Simulation summary

- AuHS (#39), atomically thin sheet, 2-layer slab: vdW-DF3-opt2 cleavage energy 0.4 J/m2
- CoAl11 (#164), gallium on the cobalt site, substituted fraction x = 1/4: PBEsol+DMFT largest screened d-shell local moment in the paramagnetic phase 0.315 μ_B, largest unscreened (instantaneous) d-shell local moment 1.405 μ_B
- Sr3In2(PO4)4 (#14): r2SCAN r2SCAN band gap without spin-orbit coupling 4.75 eV
- SrLaAgTeS2 (#63): r²SCAN+rVV10 4d-projected electron count per Ag site in the occupied bands 9.8, occupied Ag 4d band centre relative to the VBM -4.31 eV, 5d-projected electron count per La site in the occupied bands 1.9, 4f-projected electron count per La site in the occupied bands 0.2, occupied La 4f band centre relative to the VBM -1.62 eV, 5s-projected electron count per Te site in the occupied bands 1.8
- LiPuOSe (#129): r2SCAN magnitude of the Pu spin magnetic moment with spin-orbit coupling 4.19 μ_B, net spin moment with SOC 4.83 μB per formula unit
- Ag6TaVS8 (#115), conduction-band electrons: HSE06 with spin–orbit coupling maximum power factor per unit relaxation time (PF/τ) at 300 K 8.6 ×10¹⁰ W/(m K² s), maximum power factor per unit relaxation time (PF/τ) at 600 K 8.2 ×10¹⁰ W/(m K² s), maximum power factor per unit relaxation time (PF/τ) at 900 K 6.7 ×10¹⁰ W/(m K² s)
- CdZn3Se4 (P-4m2): r²SCAN+rVV10 phonon contribution to the Helmholtz free energy (T = 50 K) 26 meV per atom, phonon contribution to the Helmholtz free energy (T = 100 K) 21 meV per atom, phonon contribution to the Helmholtz free energy (T = 200 K) -2 meV per atom, phonon contribution to the Helmholtz free energy (T = 298 K) -35 meV per atom, phonon contribution to the Helmholtz free energy (T = 600 K) -183 meV per atom, phonon contribution to the Helmholtz free energy (T = 1000 K) -438 meV per atom
- quartz (silicon(IV) oxide) (#154), complex formed by an interstitial hydrogen atom and nitrogen on the oxygen site: HSE06 (remark: N_O–H_i(-2) is lower with its parts further apart) pair binding energy (isolated defects minus complex) for (N_O–H_i)^{2-} from N_O^{-} + H_i^{-} -0.93 eV
- Cs2NaAcI6 (Fm-3m): r²SCAN+rVV10 average volume of cesium atoms by Bader partitioning 47.5 Å^3, average volume of sodium atoms by Bader partitioning 9.3 Å^3, average volume of actinium atoms by Bader partitioning 25.9 Å^3, average volume of iodine atoms by Bader partitioning 58.8 Å^3
- MgCd4S5 (#160), neutral cadmium-site vacancy, under Cd-rich growth conditions, 3a site at x = 0, y = 0, z = 0.8: r²SCAN+rVV10 total moment difference (final − initial) 0.0 μ_B
- LaCuS2 (#14), lanthanum-site vacancy: r²SCAN with HSE06 band edges (remark: further charges may be stable) number of unpaired electrons in the +1 charge state 0.00, number of unpaired electrons in the -1 charge state 0.00, number of unpaired electrons in the -2 charge state 1, number of unpaired electrons in the -3 charge state 0.00
- Bi6O5F8 (#1): r2SCAN density-of-states mass of conduction electrons 0.77 m_e, conduction-band effective DOS at 300 K 1.7e+19 cm^-3, energy offset of the second conduction band from the first 0.69 eV, hole effective mass mp* 14 m_e, density-of-states mass md* for holes 12 m_e, effective density of states at the valence band edge at 300 K 9.9e+20 cm^-3
- KTiO2 (#122): r²SCAN+U G 28 GPa, E-modulus 73 GPa
- La2PtGe (P21/m): r2SCAN elastic modulus c44 33.2 GPa, elastic modulus c55 22.7 GPa, elastic modulus c66 35.0 GPa, elastic modulus c15 -2.3 GPa, elastic modulus c25 -7.8 GPa, elastic modulus c35 -12.4 GPa
- (110) rutile ruthenia surface, 12.6 Å thick layer: r2SCAN electron work function 5.5 eV; vs measured: RuO2 (P42/mnm): work function = 4.9 eV
- Sc6PtCu5 (#65): r2SCAN lightness (L*) 70, redness (a*) 7, color parameter b* 18, C*ab 20